GGA-PBEsol run on CaMgSi (P63mc) finished: volume of the unit cell = 133.1 Å³, number of atoms in the cell = 6
r2SCAN+D3(BJ) run on Sb3GaSe4Te2 (#8) finished: cell volume V (Z = 2) = 559.2 Å³, volume per atom = 27.96 Å³
AM05 run on beta-gallium(III) oxide (#12) finished: unit cell volume (20 atoms) = 214.9 Å³, volume per atom = 10.75 Å³
r2SCAN meta-GGA run on Ti2MnVPt4 (#65) finished: unit-cell volume = 239.5 Å³, number of atoms in the cell = 16
r2SCAN meta-GGA run on Hf5In2B8 (#166) finished: unit cell volume (hexagonal axes, 45 atoms) = 560.7 Å³
GGA-PBEsol run on LuCo6Ge6 (P6/mmm) finished: conventional cell volume (Z = 1) = 170.3 Å³
r2SCAN+rVV10 run on CuSbAs2 (#122) finished: volume of the conventional unit cell = 381.9 Å³, number of atoms in the cell = 16
GGA-PBEsol run on Zr4NbGa3 (I4/mcm) finished: volume of the unit cell (32 atoms) = 597.7 Å³
r2SCAN+rVV10 run on uranyl metaborate (UB2O6) (#8) finished: cell volume = 232.2 Å³, number of formula units Z = 2
LAK run on rhombohedral BiAlO3 (R3c) finished: volume of the unit cell (hexagonal axes) = 341.1 Å³, number of formula units Z = 6
MACE-MPA-0 (machine-learned potential) run on TaNbN2 (#6) finished: cell volume = 136.5 Å³, number of formula units Z = 3
r2SCAN meta-GGA run on Ba5PtAu2O (#36) finished: unit-cell volume (36 atoms) = 1251 Å³, volume per atom = 34.74 Å³
r2SCAN meta-GGA run on Ca4Al3Si3 (#164) finished: unit-cell volume (Z = 2) = 500.0 Å³
PET-MAD-S 1.6 (machine-learned potential) run on In3GaAlAs5 (#160) finished: unit cell volume (hexagonal axes) = 785.2 Å³, number of formula units Z = 3
r2SCAN+D4 run on α-iron tetraphosphide finished: conventional cell volume (Z = 6) = 426.6 Å³, volume per atom = 14.22 Å³
vdW-DF-cx run on rocksalt tin(II) sulfide finished: volume of the conventional unit cell (8 atoms) = 196.1 Å³
rev-vdW-DF2 run on Fe2PBr (#99) finished: cell volume = 70.67 Å³, number of formula units Z = 1, volume per atom = 17.67 Å³
r2SCAN meta-GGA run on InAl4AsPSb3 (#8) finished: cell volume = 539.5 Å³, number of atoms in the cell = 20
SCAN+rVV10 run on BaSb (#12) finished: unit cell volume = 316.5 Å³, number of formula units Z = 4, volume per atom = 39.56 Å³
BEEF-vdW run on CeIr2 (Fd-3m) finished: unit cell volume = 449.5 Å³, number of formula units Z = 8, volume per atom = 18.73 Å³
MACE-MPA-0 (machine-learned potential) run on PbMg2S3 (#156) finished: cell volume V = 161.9 Å³, number of formula units Z = 1, volume per atom = 26.98 Å³
GGA-PBEsol run on Ca2HfZr3Ir4 (#21) finished: volume of the unit cell = 435.6 Å³, number of formula units Z = 2
MS-B86bl run on niobium metal (Nb) (#223) finished: cell volume = 146.3 Å³, number of atoms in the cell = 8
GGA-PBEsol run on Zn2IBr3 (#115) finished: unit cell volume = 156.6 Å³, number of atoms in the cell = 6